crystal, symmetry, theory, result
rhombohedral Nb2V3Mn, "R-3m, rhombohedral", r2SCAN meta-GGA, plasma energy ħω_p 3.49 eV; rms electron group velocity at EF 4.01 ×10⁵ m/s; ρ·λ 17.2 ×10⁻¹⁶ Ω m²; minimum plasma energy ħω_p 3.30 eV; largest intraband plasma frequency 3.85 eV; product of resistivity and electron mean free path along the most favourable axis 14.3 ×10⁻¹⁶ Ω m²
hexagonal Ta2VB6, "P6/mmm, hexagonal", r2SCAN meta-GGA, interband contribution to ε2 at 0.5 eV 101; interband contribution to ε2 at 0.75 eV 70; interband contribution to ε2 at 1 eV 37; interband contribution to ε2 at 1.25 eV 28; interband contribution to ε2 at 1.5 eV 22; interband contribution to ε2 at 2 eV 17
Ba4Mn3O10, Cmce, r²SCAN+U, Ba root mean square displacement (1D RMSD) at 298 K 0.083 Å; Mn root mean square displacement (1D RMSD) at 298 K 0.062 Å; O root mean square displacement (1D RMSD) at 298 K 0.087 Å
FrFe2Se3, Cmcm, r²SCAN+rVV10, first-neighbor distance r(Fe–Se) 2.34 Å; first-neighbor distance r(Fr–Se) 3.74 Å
monoclinic ZrSbS4, "C2/m, monoclinic", r²SCAN+rVV10, average volume of zirconium atoms by Bader partitioning 12.5 Å³; average volume of antimony atoms by Bader partitioning 16.8 Å³; average volume of sulfur atoms by Bader partitioning 27.8 Å³
tetragonal Y2Pd3AgGe4, "P-4m2, tetragonal", r2SCAN meta-GGA, first-neighbor distance r(Pd–Ge) 2.41 Å; first-neighbor distance r(Ag–Ge) 2.58 Å; first-neighbor distance r(Y–Ge) 3.19 Å
tetragonal W2Rh9Zn, "P4/mmm, tetragonal", r2SCAN meta-GGA, CIELAB lightness L* 86; a* coordinate in CIELAB color space -2; b* value -3; colour coordinate C* (CIELAB) 3
HfZrZn2Ga, Amm2, r2SCAN meta-GGA, bulk resistivity times mean free path along the axis where the product is largest 23.0 ×10⁻¹⁶ Ω m²